Computed values

| Compound | Symmetry | Case | Theory | Remark | Result |
|---|---|---|---|---|---|
| BiGaO₃ | Cm, monoclinic | at 6 GPa | DFT (r2SCAN) | - | minimum optical phonon frequency ω_min at the Γ point (imaginary modes negative) 67.63 cm⁻¹; average ε∞ 5.305; n∞ (orientational average) 2.303 |
| Hf₂ZrGa₃ | Cmmm, orthorhombic | - | PET-OMat-S (machine-learned potential) | - | minimum optical phonon frequency ω_min at the Γ point (imaginary modes negative) 103.9 cm⁻¹ |
| Sc2GaN3 | C2/m | - | DFT (r2SCAN) | - | minimum optical phonon frequency ω_min at the Γ point (imaginary modes negative) -41.17 cm⁻¹ |
| Ag₃VTe₄ | P4̄3m, cubic | - | PET-OMAD-S (machine-learned potential) | - | minimum optical phonon frequency ω_min at the Γ point (imaginary modes negative) 33.76 cm⁻¹ |
| K₂InBiCl₆ | R3, rhombohedral | +1.12% shear strain between [11-20] and [0001] | DFT (PBEsol) | - | minimum optical phonon frequency ω_min at the Γ point (imaginary modes negative) 51.33 cm⁻¹; average ε∞ 3.828; n∞ (orientational average) 1.957 |
| hexagonal Ni₃Sn | - | -0.8% biaxial strain in the (10-10) plane | hybrid DFT (HSE06) | - | minimum optical phonon frequency ω_min at the Γ point (imaginary modes negative) 100.8 cm⁻¹ |
| ordered Cs₂Se₀.₅S₂.₅ | Cm, monoclinic | on the lattice of Fr4SeS5 | DFT (r2SCAN) | - | minimum optical phonon frequency ω_min at the Γ point (imaginary modes negative) 27.43 cm⁻¹; average ε∞ 3.488; n∞ (orientational average) 1.868 |
| HfNb₂Au₉ | P3̄m1, trigonal | - | hybrid DFT (HSE06) | doubtful: a missing or small moment may come from starting with too little spin, or none | minimum optical phonon frequency ω_min at the Γ point (imaginary modes negative) -55.91 cm⁻¹ |